DFT results

At the PBEsol level, PtCo7 [#225] shows a unit cell volume (32 atoms) of 356.5 Å³ and a volume per atom of 11.14 Å³. According to PBE, Cu4Cr5Ge4 [#87] has a cell volume V (26 atoms) of 358.3 Å³. According to HSE06+D3, MgGeO3 [#11] has a unit-cell volume (10 atoms) of 121.4 Å³. According to r2SCAN, HfPdSb [P-62m] has a volume of the unit cell of 175.0 Å³ and a number of formula units Z of 3. According to PET-OMat-S (machine-learned potential), Al4GaN2As3 [#119] has a unit cell volume (20 atoms) of 346.4 Å³. At the mBEEF level, InFe2Ge [#225] (remark: not the ground state; doubtful) shows a unit cell volume (16 atoms) of 228.7 Å³. According to PET-MAD-S 1.6 (machine-learned potential), AgBaAs [#194] has a unit cell volume of 166.7 Å³ and a number of atoms in the cell of 6. According to SevenNet-0 (machine-learned potential), Mn3B4 [#12] has a volume of the unit cell of 112.5 Å³ and a number of atoms in the cell of 14. At the r2SCAN level, Sc7NCl12 [R-3] shows a volume of the conventional unit cell (hexagonal axes) of 1279 Å³, a number of atoms in the cell of 60 and a volume per atom of 21.31 Å³. According to r2SCAN, Ta2O5 [Pbam] has a cell volume V of 242.1 Å³ and a number of atoms in the cell of 14. According to PBEsol, Zn2AuMg [#119] has a volume of the unit cell (Z = 2) of 125.4 Å³. According to PBE, USi3 [#221] has a unit cell volume of 65.20 Å³, a number of atoms in the cell of 4 and a volume per atom of 16.30 Å³. According to r2SCAN+rVV10, LiNaGeS3 [#4] has a unit cell volume of 266.6 Å³ and a number of atoms in the cell of 12. According to r2SCAN, In5CoCe [#123] has a volume of the unit cell of 160.9 Å³ and a number of formula units Z of 1. At the r2SCAN level, Ga2Pd2SrBa [#164] shows a unit cell volume of 155.6 Å³ and a number of formula units Z of 1. According to PBEsol, InAsO4 [#82] has a volume of the conventional unit cell (Z = 2) of 227.2 Å³.